Crystal  Space group  Method  Result
ullmannite-type BiIrS  -  DFT-r2SCAN  unit cell volume 236.6 Å³; number of formula units Z 4
Ga2Fe3Mn3  Pmmm  DFT-r2SCAN  unit cell volume 104.5 Å³; number of atoms in the cell 8
Sn2AuNi2Sb2  R-3m  DFT-PBEsol  unit cell volume (hexagonal axes) 417.4 Å³; number of atoms in the cell 21
MoZrHf2O  P4/mmm  DFT-r2SCAN  unit cell volume 83.55 Å³; number of formula units Z 1
SnZnTl2Se4  I-42m  SevenNet-0 (machine-learned potential)  unit cell volume (16 atoms) 459.0 Å³
SrRuRhP2  I-4m2  DFT-PBEsol  unit cell volume (Z = 2) 179.4 Å³
Y3BiSe2  C2/m  DFT-r2SCAN  unit cell volume (24 atoms) 633.8 Å³; volume per atom 26.41 Å³
IrFe2Mn3Si6  C2/m  DFT-PBEsol  unit cell volume 261.2 Å³; number of atoms in the cell 24
Ti2CrS6  C2/m  r2SCAN+rVV10  unit cell volume (18 atoms) 345.1 Å³; volume per atom 19.17 Å³
ThTe  Fm-3m  r2SCAN+rVV10  unit cell volume (Z = 4) 249.4 Å³
Lu3Y3NiCuGe4  P2/c  DFT-r2SCAN  unit cell volume 517.4 Å³; number of formula units Z 2
Cd5SeS4  R3m  r2SCAN+rVV10  unit cell volume (hexagonal axes) 770.1 Å³; number of formula units Z 3
Au2Al  P63/mmc  EAM (force field)  unit cell volume 104.4 Å³; number of atoms in the cell 6
PtZr3S6Se2  C2/m  rev-vdW-DF2  unit cell volume (24 atoms) 525.3 Å³
Cd3SSe2  P3m1  SevenNet-0 (machine-learned potential)  unit cell volume (Z = 1) 172.2 Å³
AlTl2  I4/mmm  PET-OMat-S (machine-learned potential)  unit cell volume (Z = 2) 162.8 Å³; volume per atom 27.14 Å³